| crystal | symmetry | functional | result |
|---|---|---|---|
| CuPtRhTa | F4̄3m, no. 216 | PET-OMat-S (machine-learned potential) | cell volume (Z = 4) 240.1 Å³; volume per atom 15.01 Å³ |
| Al₂LiNaS₄ | I4̄, no. 82 | PBE0 | unit cell volume 342.4 Å³; number of atoms in the cell 16 |
| Tl4Nb2S11 | P-1 | vdW-DF2 | unit cell volume (34 atoms) 1001 Å³ |
| Mg₃Se₄Zn | C2/m, no. 12 | PBEsol | cell volume 316.6 Å³; number of formula units Z 2 |
| CoI₄Rb₂ | P2₁/m, no. 11 | r2SCAN+rVV10 | unit cell volume (Z = 2) 583.1 Å³ |
| Cu3AgPd5 | I-4m2 | PET-OMAD-S (machine-learned potential) | unit cell volume 283.9 Å³; number of atoms in the cell 18 |
| Al₅Mo₃Ti₂ | I4̄, no. 82 | r²SCAN | volume of the conventional unit cell 616.8 Å³; number of atoms in the cell 40 |
| AsNb₂Rb₃Se₁₁ | Cc, no. 9 | HSEsol | unit-cell volume (Z = 4) 1977 Å³ |
| Al₅Co₂Ni₂Rh | P4/mmm, no. 123 | MACE-MPA-0 (machine-learned potential) | cell volume V 121.6 Å³; number of atoms in the cell 10 |
| CuRbS₃Zr | Cmcm, no. 63 | vdW-DF-cx | volume of the conventional unit cell (Z = 4) 525.1 Å³ |
| Pd₅Sb₅Ti₄ | I4̄, no. 82 | r²SCAN | unit-cell volume (28 atoms) 584.1 Å³ |
| Cd₂KP₂Rb | P3̄m1, no. 164 | BEEF-vdW | unit cell volume 183.7 Å³; number of atoms in the cell 6 |
| Ge₃HfPRh₆ | P6̄m2, no. 187 | r²SCAN | unit cell volume 161.2 Å³; number of atoms in the cell 11 |
| cubic CV | - | PBE | cell volume (8 atoms) 72.14 Å³ |
| La4IrAg3 | P4/mmm | r²SCAN | volume of the unit cell (8 atoms) 211.7 Å³; volume per atom 26.46 Å³ |
| Hf2Zr2S5Te3 | Pm | LDA | volume of the conventional unit cell 287.8 Å³; number of atoms in the cell 12; volume per atom 23.98 Å³ |
| Bi₂GeSeTe₃ | Imm2, no. 44 | PET-OMat-S (machine-learned potential) | unit-cell volume (14 atoms) 477.2 Å³ |
| CsI₃Pb | Cmcm, no. 63 | PBEsol | conventional cell volume 886.4 Å³; number of formula units Z 4 |
| Fe₃Ni₅Zn₂ | P4/mmm, no. 123 | PBE | cell volume V (Z = 1) 116.3 Å³ |
| BaO₆PbRaTe | I4̄, no. 82 | HSE06 | volume of the unit cell (20 atoms) 328.6 Å³ |
| ClO₃PbV | Pnma, no. 62 | BEEF-vdW | unit-cell volume 437.8 Å³; number of formula units Z 4; volume per atom 18.24 Å³ |
| AlF₆Ir | R3̄, no. 148 | PBEsol | cell volume (hexagonal axes, Z = 3) 273.6 Å³; volume per atom 11.40 Å³ |
| CsLi₃S₁₂Ta₄ | Im3̄, no. 204 | HSE06 | unit cell volume 787.7 Å³; number of formula units Z 2; volume per atom 19.69 Å³ |
| SnS | Pm-3m | r²SCAN | unit cell volume 44.16 Å³; number of formula units Z 1 |
| Al₁₁Sr₃ | Immm, no. 71 | r²SCAN | unit cell volume (28 atoms) 609.6 Å³ |
| RaCa2(CO3)2F2 | Cmcm | r²SCAN | unit cell volume (Z = 4) 708.2 Å³ |
| AlNbPtRu | P4mm, no. 99 | LDA | unit cell volume 58.09 Å³; number of atoms in the cell 4 |
| AgCu₂Rh | P2/m, no. 10 | PET-OMat-S (machine-learned potential) | unit cell volume (Z = 1) 56.03 Å³; volume per atom 14.01 Å³ |
| Hf₃S₂Se₄Te₂Ti | Cm, no. 8 | r2SCAN+D3(BJ) | conventional cell volume 609.6 Å³; number of formula units Z 2 |
| C₃Cs₂O₉Pb₂ | I2₁3, no. 199 | r²SCAN | cell volume (Z = 4) 1044 Å³; volume per atom 16.31 Å³ |
| PtRh | P4/mmm, no. 123 | PBEsol | volume of the conventional unit cell (2 atoms) 28.48 Å³ |
| Ba₂NiO₆Sb | Fm3̄m, no. 225 | PET-OMat-S (machine-learned potential) | unit cell volume (40 atoms) 564.5 Å³ |